First-principles data

Formula, Space group, Method, Result
PdAl2, "Fm-3m, No. 225", MEAM (force field), cell volume V (Z = 4) 188.1 Å³
AgAlS2, Pna21, DFT-PBEsol, cell volume V (16 atoms) 331.7 Å³; volume per atom 20.73 Å³
Si5C2Ge3, "Cm, No. 8", SOGGA, cell volume V 315.0 Å³; number of formula units Z 2
TaTi2C2Si, "P-6m2, No. 187", DFT (LDA), cell volume V (12 atoms) 141.4 Å³
Ti4Co4Cu4Ga2AlIn, "I-42m, No. 121", PET-OMat-S (machine-learned potential), cell volume V 427.7 Å³; number of formula units Z 2
PrFeSi, P4/nmm, DFT-r2SCAN, cell volume V 120.4 Å³; number of formula units Z 2
Y3ZnAl3Sn2, "P-62m, No. 189", DFT-r2SCAN, cell volume V 199.5 Å³; number of atoms in the cell 9
TaSbO5, "Pm, No. 6", DFT-PBEsol, cell volume V (7 atoms) 96.50 Å³
Sr2InAu3Ge4, "P-4m2, No. 115", DFT-r2SCAN, cell volume V 221.3 Å³; number of atoms in the cell 10
terbium iron garnet, "Ia-3d, No. 230", r2SCAN+U, cell volume V 1914 Å³; number of atoms in the cell 160
Ag2Ge2RuS5, "Amm2, No. 38", r2SCAN+rVV10, cell volume V (Z = 4) 777.2 Å³
BaMn7O12, "Pm, No. 6", DFT-r2SCAN, cell volume V 507.6 Å³; number of atoms in the cell 40
In3AlP2As2, "R3m, No. 160", DFT-PBE, cell volume V (hexagonal axes) 634.4 Å³; number of formula units Z 3
germanium nitride, "Fddd, No. 70", DFT-r2SCAN, cell volume V (56 atoms) 801.4 Å³; volume per atom 14.31 Å³
Ir5Pd, "P4/mmm, No. 123", DFT-PBEsol, cell volume V 84.93 Å³; number of atoms in the cell 6
Ir2Ga3, "P-3m1, No. 164", DFT-r2SCAN, cell volume V 78.65 Å³; number of atoms in the cell 5; volume per atom 15.73 Å³
Mg4NiRh, P2/m, DFT-HSE06, cell volume V 101.5 Å³; number of formula units Z 1; volume per atom 16.92 Å³
CuInAlGa3O8, "R3m, No. 160", MACE-MPA-0 (machine-learned potential), "cell volume V (hexagonal axes, Z = 3) 464.1 Å³"
BaNbAs2, "P63/mmc, No. 194", SevenNet-l3i5 (machine-learned potential), cell volume V 205.5 Å³; number of atoms in the cell 8
Hf3NbC4, Cmmm, DFT-HSE06, cell volume V (16 atoms) 193.1 Å³
Li3MnCl5, "P2/m, No. 10", r2SCAN+U, cell volume V 363.8 Å³; number of atoms in the cell 18
Cd2HgSeTe2, P1, DFT-HSE06, cell volume V 199.0 Å³; number of atoms in the cell 6
La4SiGeBr4, P2/m, rev-vdW-DF2, cell volume V (10 atoms) 330.9 Å³
W2IrNi, "Pmm2, No. 25", DFT (LDA), cell volume V 54.87 Å³; number of formula units Z 1; volume per atom 13.72 Å³